Mo$_2$Se$_3$Te [P3m1] by DFT-LDA => unit cell volume 122.0 Å³, number of formula units Z 1
TaSiCSn [Pmn2$_1$] by GGA-PBEsol => conventional cell volume 122.7 Å³, number of formula units Z 2, volume per atom 15.34 Å³
SrLaVO$_4$ [Cmmm] by r2SCAN meta-GGA => cell volume V 378.4 Å³, number of formula units Z 4, volume per atom 13.51 Å³
Na$_2$TiWO$_6$ [P4/mmm] by r2SCAN meta-GGA => unit cell volume 115.8 Å³, number of formula units Z 1, volume per atom 11.58 Å³